Calculated properties

[r2SCAN] Pb5GeSe6 (P-62m): cell volume V = 340.9 Å³, number of formula units Z = 1
[r2SCAN+rVV10] FeTa2Se6 (C2/m): cell volume V (18 atoms) = 396.7 Å³